Computed values

Electrons as charge carriers in LiTaO3 (P-1) was studied in HSE06 + SOC, where its Seebeck coefficient at 900 K (doping 1e+18 per cm³) equals -847 μV/K, its Seebeck coefficient at 900 K (doping 1e+19 per cm³) equals -649 μV/K, its Seebeck coefficient at 900 K (doping 1e+20 per cm³) equals -450 μV/K and its Seebeck coefficient at 900 K (doping 1e+21 per cm³) equals -250 μV/K.
Cs3BaGe2Cl9 (P-3m1) was studied in r2SCAN+rVV10 shifted to the HSE06 gap, where its onset of direct absorption at 1 per μm equals 3.34 eV, its calculated onset above band gap equals 0.02 eV, its onset of direct absorption at 10 per μm equals 3.65 eV, its direct absorption at 589 nm equals 0.00 per μm and its efficiency of an ideal solar cell 0.5 μm thick by direct absorption equals 2.0 %.
Within hybrid DFT (HSE06), CsAgIrF6 (C2) is found to have a calculated least direct gap of 2.17 eV.
In2O3 (R-3) was studied in DFT (r2SCAN), where its mean Bader basin volume (In) equals 12.4 Å³ and its mean Bader basin volume (O) equals 14.2 Å³.